{"compound": "SnIr₂Ti₂", "space_group": "P4/mbm, #127", "system": "iridium-193 Mössbauer spectra", "method": "r2SCAN", "isomer shift against Ir metal (Ir) [mm/s]": 1.33}
{"compound": "AuPb₂I₇", "space_group": "P-1, #2", "system": "n-type conduction", "method": "HSE06+SOC", "Seebeck coefficient at 900 K (doping 1e+18 per cm³) [μV/K]": -688, "Seebeck coefficient at 900 K (doping 1e+19 per cm³) [μV/K]": -515, "Seebeck coefficient at 900 K (doping 1e+20 per cm³) [μV/K]": -316, "Seebeck coefficient at 900 K (doping 1e+21 per cm³) [μV/K]": -107}
{"compound": "a-Sb₄₃Ge₂₂Te₃₅", "method": "r²SCAN with HSE06's shift", "remark": "a learned potential made the glass", "refractive index at 1550 nm": 5.448}
{"compound": "FeRhSb6", "space_group": "C2/m", "method": "r2SCAN", "sizes of spin moments (with spin-orbit coupling, Fe) [μB]": 1.57}
{"compound": "EuRb₂Cl₄", "space_group": "I4/mmm, #139", "method": "r²SCAN+rVV10", "electrons per atom (filled shells, Rb 4p)": 6.0, "band centre from the valence band top (filled shells, Rb 4p) [eV]": -13.28, "electrons per atom (filled shells, Eu 5d)": 1.0, "band centre from the valence band top (filled shells, Eu 5d) [eV]": -5.92, "electrons per atom (filled shells, Eu 4f)": 7.0, "band centre from the valence band top (filled shells, Eu 4f) [eV]": -0.11}
{"compound": "ScFe2RuC", "space_group": "P4/mmm", "method": "r2SCAN", "bulk modulus [GPa]": 175}
{"compound": "Ca5In2P6", "space_group": "Pbam", "method": "r2SCAN", "rms displacement at 298 K (Ca, a) [Å]": 0.096, "rms displacement at 298 K (Ca, b) [Å]": 0.095, "rms displacement at 298 K (Ca, c) [Å]": 0.106, "rms displacement at 298 K (In, a) [Å]": 0.095, "rms displacement at 298 K (In, b) [Å]": 0.098, "rms displacement at 298 K (In, c) [Å]": 0.086}
{"compound": "Na₄NpO₁₁C₃", "space_group": "Cc, #9", "method": "r²SCAN+U", "mean Bader basin volume (Na) [Å³]": 8.8, "mean Bader basin volume (Np) [Å³]": 14.0, "mean Bader basin volume (C) [Å³]": 3.1, "mean Bader basin volume (O) [Å³]": 16.0}
{"compound": "SiI4", "space_group": "Pa-3", "method": "LAK", "formation energy [eV/atom]": -0.37, "experimental value": "formation enthalpy -189.5 kJ/mol, or -0.3928 eV/atom (298 K)"}
{"compound": "CrZnF₅", "space_group": "C2/c, #15", "method": "r²SCAN+U", "remark": "elastically unstable", "elastic constant (C11) [GPa]": 165, "elastic constant (C12) [GPa]": 28.3, "elastic constant (C13) [GPa]": 77.0, "elastic constant (C22) [GPa]": 125, "elastic constant (C23) [GPa]": 39.8, "elastic constant (C33) [GPa]": 158}
{"compound": "TiBa₂O₃F", "space_group": "P4/nmm, #129", "method": "r²SCAN+U", "computed band gap [eV]": 0.87}
{"compound": "cesium dihydrogen arsenate (CsH₂AsO₄)", "space_group": "Fdd2, #43", "method": "r2SCAN", "elastic constant (C44) [GPa]": 6.8, "elastic constant (C55) [GPa]": 7.1, "elastic constant (C66) [GPa]": 29.9}
{"compound": "Au₂CaO₄", "space_group": "I4₁/a, #88", "method": "r2SCAN", "shear modulus [GPa]": 53.2, "Young's modulus [GPa]": 138, "Poisson ratio": 0.30, "density [g/cm³]": 9.09, "hydrostatic bulk modulus [GPa]": 113, "universal anisotropy index": 0.54}
{"compound": "P4132 Ta3Al2C(100) on Pbca HfO2(010)", "method": "r²SCAN+rVV10", "shortest distance across [Å]": 1.84, "interface dipole [eV]": 0.12}
{"compound": "C₂H₄N₃O₄PZn", "space_group": "Pca2₁, #29", "method": "r²SCAN+rVV10", "mean Bader basin volume (Zn) [Å³]": 11.2, "mean Bader basin volume (C) [Å³]": 8.3, "mean Bader basin volume (P) [Å³]": 2.8, "mean Bader basin volume (O) [Å³]": 16.4, "mean Bader basin volume (N) [Å³]": 15.1, "mean Bader basin volume (H) [Å³]": 3.5}
{"compound": "rhombohedral LaAlO3", "space_group": "R-3c", "system": "Hg substituting for Al, 1 in 14", "method": "TM", "net spin moment of the cell [μB]": 0.999, "largest spin moment on one atom [μB]": 0.220}